When AuSc4SeS2 (P2/m) is calculated with DFT (r2SCAN), the energy above hull is 83 meV/atom, the cohesive energy is 5.17 eV/atom, the states at Fermi level is 0.59 per eV per atom, the unenhanced Sommerfeld coefficient is 11.20 mJ/(mol K²), the density is 5.59 g/cm³ and the formation energy with spin-orbit coupling is -1.686 eV/atom.

When Ag₄SF₂ (P2₁/m) is calculated with DFT (r2SCAN), the energy above hull is 47 meV/atom, the cohesive energy is 3.01 eV/atom, the states at Fermi level is 0.014 per eV per atom, the unenhanced Sommerfeld coefficient is 0.21 mJ/(mol K²) and the density is 6.85 g/cm³.

We ran DFT (r2SCAN) on LaScMg₄ (F-43m) and found that its energy above hull is 57 meV/atom, its cohesive energy is 2.52 eV/atom, its states at Fermi level is 0.99 per eV per atom, its unenhanced Sommerfeld coefficient is 13.92 mJ/(mol K²) and its density is 3.01 g/cm³.

When NiCuSn2 (Pmma) is calculated with DFT (r2SCAN), the energy above hull is 97 meV/atom, the cohesive energy is 3.79 eV/atom, the states at Fermi level is 0.43 per eV per atom, the unenhanced Sommerfeld coefficient is 4.04 mJ/(mol K²), the density is 8.23 g/cm³ and the formation energy with spin-orbit coupling is -0.019 eV/atom.

We ran r2SCAN+rVV10 on Cs2PdAuBr6 (I4/mmm) and found that its energy above hull is 10 meV/atom, its cohesive energy is 2.94 eV/atom, its states at Fermi level is 0.16 per eV per atom, its unenhanced Sommerfeld coefficient is 3.8 mJ/(mol K²), its density is 5.76 g/cm³ and its formation energy with spin-orbit coupling is -1.059 eV/atom.

We ran DFT (r2SCAN) on Y12Co6Zn (Im-3) and found that its energy above hull is 40 meV/atom, its cohesive energy is 4.25 eV/atom, its states at Fermi level is 0.99 per eV per atom, its unenhanced Sommerfeld coefficient is 44.5 mJ/(mol K²) and its density is 5.42 g/cm³.

When La₂ScCu₂ (P4/mbm) is calculated with DFT (r2SCAN), the energy above hull is 97 meV/atom, the cohesive energy is 4.02 eV/atom, the states at Fermi level is 1.01 per eV per atom, the unenhanced Sommerfeld coefficient is 11.90 mJ/(mol K²) and the density is 6.08 g/cm³.

When MgCoGa (Pmmm) is calculated with DFT (r2SCAN), the energy above hull is 92 meV/atom, the cohesive energy is 3.20 eV/atom, the states at Fermi level is 0.019 per eV per atom, the unenhanced Sommerfeld coefficient is 0.12 mJ/(mol K²) and the density is 5.15 g/cm³.

When V₂W₇ (P-3m1) is calculated with DFT (r2SCAN), the energy above hull is 0.0 meV/atom, the cohesive energy is 7.32 eV/atom, the states at Fermi level is 0.38 per eV per atom, the unenhanced Sommerfeld coefficient is 8.10 mJ/(mol K²), the density is 16.74 g/cm³ and the formation energy with spin-orbit coupling is -0.076 eV/atom.

We ran DFT (r2SCAN) on BiSc2O2 (I4/mmm) and found that its energy above hull is 22 meV/atom, its cohesive energy is 5.98 eV/atom, its states at Fermi level is 0.11 per eV per atom, its unenhanced Sommerfeld coefficient is 1.30 mJ/(mol K²), its density is 6.42 g/cm³ and its formation energy with spin-orbit coupling is -2.767 eV/atom.

When Ni₂CuB₂ (P4/mbm) is calculated with DFT (r2SCAN), the energy above hull is 64 meV/atom, the cohesive energy is 5.25 eV/atom, the states at Fermi level is 0.31 per eV per atom, the unenhanced Sommerfeld coefficient is 3.70 mJ/(mol K²) and the density is 7.95 g/cm³.

We ran DFT (r2SCAN) on Ni4Cu (Immm) and found that its energy above hull is 35 meV/atom, its cohesive energy is 4.47 eV/atom, its states at Fermi level is 0.99 per eV per atom, its unenhanced Sommerfeld coefficient is 11.65 mJ/(mol K²) and its density is 9.29 g/cm³.

When AuSn₄P₂ (C2/m) is calculated with r2SCAN+rVV10, the energy above hull is 63 meV/atom, the cohesive energy is 3.56 eV/atom, the states at Fermi level is 0.28 per eV per atom, the unenhanced Sommerfeld coefficient is 4.69 mJ/(mol K²), the density is 7.12 g/cm³ and the formation energy with spin-orbit coupling is -0.021 eV/atom.

We ran r2SCAN+rVV10 on La3AsTe2 (C2/m) and found that its energy above hull is 0.0 meV/atom, its cohesive energy is 5.35 eV/atom, its states at Fermi level is 0.48 per eV per atom, its unenhanced Sommerfeld coefficient is 6.78 mJ/(mol K²), its density is 6.40 g/cm³ and its formation energy with spin-orbit coupling is -1.884 eV/atom.

We ran DFT (r2SCAN) on Gd4TiO4Te4 (C2/m) and found that its energy above hull is 0.0 meV/atom, its cohesive energy is 5.82 eV/atom, its states at Fermi level is 0.07 per eV per atom, its unenhanced Sommerfeld coefficient is 2.3 mJ/(mol K²), its density is 7.26 g/cm³ and its formation energy with spin-orbit coupling is -2.650 eV/atom.

When Ca2LaPd (Pnma) is calculated with DFT (r2SCAN), the energy above hull is 36 meV/atom, the cohesive energy is 3.45 eV/atom, the states at Fermi level is 0.96 per eV per atom, the unenhanced Sommerfeld coefficient is 9.08 mJ/(mol K²) and the density is 4.20 g/cm³.